Cu3 O4 (P2_1/c, no. 14) (double counting: following, bands: pbesol, kelvin: 600) was studied in PBEsol+DMFT at 600 K, paramagnetic, where its DMFT gap in the paramagnetic phase equals 0.0 eV, its DMFT mass renormalization equals 1.55, its Sommerfeld constant per formula unit calculated within DMFT equals 12.9 mJ/(mol K²), its max. long-lived local moment m_z (DMFT, PM phase) equals 0.21 Bohr magnetons and its maximum instantaneous local moment along a single axis (DMFT) equals 0.86 Bohr magnetons.